Computed values

When SnGe3 in P-3m1 is calculated with PET-OMat-S (machine-learned potential), the unit-cell volume is 216.2 Å³, the number of atoms in the cell is 8 and the volume per atom is 27.03 Å³.
We ran r2SCAN+rVV10 on rhombohedral LaPY₂ in R3̄m, #166 and found that its conventional cell volume (hexagonal axes) is 371.2 Å³ and its number of atoms in the cell is 12.
When GeNb2GaSb2 in P-4m2 is calculated with HSE, the unit cell volume is 113.0 Å³, the number of formula units Z is 1 and the volume per atom is 18.84 Å³.
We ran HSE on monoclinic Al₂In₄NSb₅ in Pm, #6 and found that its unit cell volume is 349.8 Å³ and its number of atoms in the cell is 12.
We ran MACE-MPA-0 (machine-learned potential) on YGa2AlP4 in Pm and found that its volume of the unit cell (8 atoms) is 184.1 Å³.
When monoclinic Br₂CdO₂Sn₂ in C2/m, #12 is calculated with rev-vdW-DF2, the volume of the unit cell is 318.4 Å³, the number of formula units Z is 2 and the volume per atom is 22.74 Å³.
When hexagonal titanium monosilicide (TiSi) in P6₃/mmc, #194 is calculated with r²SCAN, the unit cell volume is 132.8 Å³ and the number of atoms in the cell is 8.
We ran MACE-MPA-0 (machine-learned potential) on trigonal As₂Ba₃O₁₄TeZn₃ in P321, #150 and found that its volume of the unit cell is 361.1 Å³, its number of formula units Z is 1 and its volume per atom is 15.70 Å³.
We ran r²SCAN on orthorhombic Bi₃O₄Se₂Y in Amm2, #38 and found that its conventional cell volume is 366.6 Å³ and its number of atoms in the cell is 20.
We ran r2SCAN-L on tetragonal Rh₂ScTe₂Yb in P4̄m2, #115 and found that its unit cell volume is 131.0 Å³ and its number of formula units Z is 1.
We ran r2SCAN+rVV10 on Be3Zn2Se5 in R3m and found that its unit cell volume (hexagonal axes) is 576.1 Å³, its number of atoms in the cell is 30 and its volume per atom is 19.20 Å³.
When tetragonal Ba₄HfO₁₂TiZr₂ in I4mm, #107 is calculated with r²SCAN, the unit cell volume is 569.4 Å³ and the number of formula units Z is 2.
When orthorhombic BaLu₂₄O₄₈Sr₁₁ in Imm2, #44 is calculated with r²SCAN, the volume of the unit cell (Z = 2) is 2379 Å³.
When AcAg2BS4 in I222 is calculated with HSE (remark: doubtful), the cell volume (16 atoms) is 322.1 Å³.
We ran r²SCAN on CaLaNi2Ge2 in P-3m1 and found that its conventional cell volume is 123.1 Å³, its number of atoms in the cell is 6 and its volume per atom is 20.51 Å³.
We ran GGA-PBEsol on orthorhombic HgSSeZn in Pmm2, #25 and found that its unit cell volume is 94.74 Å³ and its number of formula units Z is 1.
When Rh2Mg3 in P-3m1 is calculated with GGA-PBEsol, the cell volume V is 88.16 Å³ and the number of formula units Z is 1.
When diamond cubic Si in Fd-3m is calculated with GGA-PBE, the conventional cell volume is 163.7 Å³ and the number of atoms in the cell is 8.
When orthorhombic Ba₃LaSb₂ in Immm, #71 is calculated with r2SCAN+rVV10, the unit cell volume is 484.8 Å³ and the number of formula units Z is 2.
When orthorhombic AgAl₄K₂O₈Rb in P2₁2₁2₁, #19 is calculated with r2SCAN+rVV10, the volume of the conventional unit cell is 886.4 Å³ and the number of formula units Z is 4.
When tetragonal PbSeSn₄Te₄ in I4mm, #107 is calculated with HSE, the unit cell volume is 641.1 Å³, the number of atoms in the cell is 20 and the volume per atom is 32.05 Å³.
We ran LAK on Ti4N2AsSb in P-6m2 and found that its volume of the conventional unit cell (Z = 1) is 112.5 Å³ and its volume per atom is 14.06 Å³.
We ran MACE-MPA-0 (machine-learned potential) on tetragonal Br₄Cs₂I₂Te in I4/mmm, #139 and found that its volume of the conventional unit cell (Z = 2) is 782.2 Å³.
When tetragonal magnesium oxide (MgO) in P4₂/mnm, #136 is calculated with DFT-LDA, the cell volume is 98.25 Å³, the number of atoms in the cell is 8 and the volume per atom is 12.28 Å³.
When cubic As₃SnV₁₂ in Fm3̄, #202 is calculated with GGA-PBEsol, the cell volume V is 854.3 Å³ and the number of formula units Z is 4.
We ran GGA-PBEsol on Fr2RbK3H6 in Cm and found that its conventional cell volume is 622.2 Å³ and its number of formula units Z is 2.
When simple cubic tin is calculated with r²SCAN, the unit cell volume (1 atom) is 28.56 Å³.
We ran TM on Ti2MoCu in P4/mmm and found that its volume of the conventional unit cell is 59.86 Å³ and its number of formula units Z is 1.
We ran rVV10 on Sn2Se3Te in Pm (remark: doubtful: it relaxed to a cell whose proportions differ from the given one's by over 8%) and found that its unit cell volume is 170.7 Å³, its number of formula units Z is 1 and its volume per atom is 28.45 Å³.
When orthorhombic SSeTe₄Zn₆ in I222, #23 is calculated with GGA-PBEsol, the cell volume (24 atoms) is 549.9 Å³.
When monoclinic AlAs₂Bi₂Ga₃ in Cm, #8 is calculated with GGA-PBE, the conventional cell volume (16 atoms) is 452.3 Å³.
We ran r²SCAN on trigonal Si₂Sn in P3m1, #156 and found that its unit cell volume (Z = 4) is 296.8 Å³.